First-principles data

Calculations on UAs<sub>2</sub> (No. 62) with PBEsol yield a total magnetization of 1.96 μB per formula unit.
Calculations on U<sub>2</sub>Pd<sub>2</sub>In (No. 127) with SOGGA (remark: other calculations of this phase find no net moment) yield a total magnetization of 4.16 μB per formula unit.
Calculations on Rb2PbCuF6 (I4/m) with r2SCAN+U yield a total magnetization of 0.00 μB per formula unit.
Calculations on MgHf (No. 187) with r2SCAN+rVV10 yield a total magnetization of 0.00 μB per formula unit.
Calculations on Hf<sub>2</sub>MoWFe<sub>8</sub> (No. 156) with r2SCAN (remark: another spin order may be lower) yield a total magnetization of 16.74 μB per formula unit.
With r2SCAN, we obtain for Rh2BeGe (Fm-3m) a total magnetization of 0.00 μB per formula unit.
With r2SCAN+rVV10, we obtain for BaY<sub>2</sub>(O<sub>2</sub>)F<sub>6</sub> (No. 12) a total magnetization of 0.00 μB per formula unit.
Calculations on CoRh2Pd12 (C2/m) with r2SCAN (remark: doubtful: the cells may be in different spin or electronic states, so their differences needn't come from the stated change; another spin order may be lower) yield a total magnetization of 9.52 μB per formula unit.
With r2SCAN+rVV10, we obtain for AlPO<sub>4</sub> (No. 33) a total magnetization of 0.00 μB per formula unit.
With r2SCAN, we obtain for Na2FeO2 (P-3m1) (remark: not the ground state) a total magnetization of 4.71 μB per formula unit.
Calculations on ZnCuSn<sub>2</sub>O<sub>6</sub> (No. 146) with PBEsol (remark: another spin order may be lower) yield a total magnetization of 1.00 μB per formula unit.
With AM05, we obtain for MnCo<sub>2</sub>Al (No. 225) a total magnetization of 4.01 μB per formula unit.
With HSE06, we obtain for Ba<sub>2</sub>RuBiO<sub>6</sub> (No. 225) (remark: not the ground state) a total magnetization of 3.0 μB per formula unit.
Calculations on Ba2La2ThSb3S2 (I4/mmm) with r2SCAN+rVV10 yield a total magnetization of 0.00 μB per formula unit.
Calculations on UAsTe (No. 129) with r2SCAN yield a total magnetization of 2.54 μB per formula unit.
With HSE06, we obtain for HfVO<sub>4</sub> (No. 115) (remark: another spin order may be lower) a total magnetization of 1.00 μB per formula unit.
Calculations on VPd2Te4Se2 (P3m1) with PBE (remark: another spin order may be lower) yield a total magnetization of 1.69 μB per formula unit.
With r2SCAN+U, we obtain for Ca<sub>2</sub>Fe<sub>3</sub>Sb(PO<sub>4</sub>)<sub>6</sub> (No. 146) a total magnetization of 5.00 μB per formula unit.
With rev-vdW-DF2, we obtain for Li3Ti4Cl11 (P3) a total magnetization of 0.00 μB per formula unit.
With r2SCAN, we obtain for CaTiAsBr (No. 25) (remark: another spin order may be lower) a total magnetization of 1.98 μB per formula unit.
With r2SCAN, we obtain for Mo<sub>2</sub>Pd<sub>3</sub>Au<sub>3</sub> (No. 59) (remark: doubtful; another spin order may be lower) a total magnetization of 0.68 μB per formula unit.
Calculations on GdLuO<sub>3</sub> (No. 156) with HSEsol (remark: another spin order may be lower) yield a total magnetization of 7.0 μB per formula unit.
Calculations on AgGa<sub>3</sub>As<sub>2</sub>S<sub>2</sub> (No. 115) with HSE06 yield a total magnetization of 0.00 μB per formula unit.
With r2SCAN, we obtain for half-Heusler TiFeSb a total magnetization of 0.98 μB per formula unit.
With r2SCAN, we obtain for Cu<sub>2</sub>Mg<sub>2</sub>O<sub>3</sub> (No. 115) a total magnetization of 0.12 μB per formula unit.
Calculations on U<sub>2</sub>PtC<sub>2</sub> (No. 139) with r2SCAN+SOC yield a total magnetization of 2.78 μB per formula unit.
With TM, we obtain for DyCuAl (P-62m) (remark: other calculations of this phase find no net moment) a total magnetization of 4.98 μB per formula unit.
With r2SCAN, we obtain for LiY<sub>2</sub>Pt<sub>2</sub>Pb<sub>2</sub> (No. 115) a total magnetization of 0.00 μB per formula unit.
Calculations on HfSnO<sub>4</sub> (No. 51) with r2SCAN yield a total magnetization of 0.00 μB per formula unit.
Calculations on LiAgSiS3 (C2221) with r2SCAN yield a total magnetization of 0.00 μB per formula unit.
With r2SCAN, we obtain for Laves phase RbBi<sub>2</sub> a total magnetization of 0.00 μB per formula unit.
Calculations on Zr<sub>3</sub>SnO (No. 63) with r2SCAN yield a total magnetization of 0.00 μB per formula unit.